First-principles data

Sc-Ta-Co-Ru compound ScTaCoRu (space group F-43m, No. 216), 99Ru Mössbauer parameters by r2SCAN → isomeric shift of ruthenium referred to Ru metal 0.22 mm/s, electric quadrupole interaction parameter eQV_zz for ruthenium 0.00 mm/s
calcium europium ruthenium oxide (Ca2EuRuO6) (space group Pc, No. 7), 99Ru Mössbauer parameters by r2SCAN → isomeric shift of ruthenium referred to Ru metal 0.10 mm/s, electric quadrupole interaction parameter eQV_zz for ruthenium -0.15 mm/s, zz component of the Ru electric-field-gradient tensor in its principal axis system -1.89 ×10²¹ V/m², EFG asymmetry parameter η at the Ru site 0.75
BaO6PoRu (space group P312, No. 149), 99Ru Mössbauer parameters by r2SCAN → isomeric shift of ruthenium referred to Ru metal 0.08 mm/s, electric quadrupole interaction parameter eQV_zz for ruthenium -0.03 mm/s, zz component of the Ru electric-field-gradient tensor in its principal axis system -0.41 ×10²¹ V/m², EFG asymmetry parameter η at the Ru site 0.00